[HSE06] gallium nitride GaN, As_N–V_Ga (remark: As_N–v_Ga can rearrange into a lower defect): Eb (energy released on pairing) for (As_N–V_Ga)′ from As_N^{×} + V_Ga′ = 3.30 eV, Eb (energy released on pairing) for (As_N–V_Ga)′′ from As_N^{×} + V_Ga′′ = 2.62 eV, Eb (energy released on pairing) for (As_N–V_Ga)′′′ from As_N^{×} + V_Ga′′′ = 1.82 eV
[PBE0] monoclinic ZrO2 (P21/c), C_O–Hf_Zr (remark: the host may rearrange around C_O(+4)): Eb (energy released on pairing) for (C_O–Hf_Zr)^{••••} from C_O^{••••} + Hf_Zr^{×} = -0.02 eV